First-principles data

With HSE06, we obtain for Sr$_{3}$Lu$_{8}$O$_{15}$ (Cm) a conventional cell volume of 724.9 Å³ and a number of atoms in the cell of 52.
Calculations on C$_{14}$H$_{12}$N$_{2}$O$_{4}$ (P$\bar{1}$) with r2SCAN+rVV10 yield a conventional cell volume of 288.6 Å³ and a number of atoms in the cell of 32.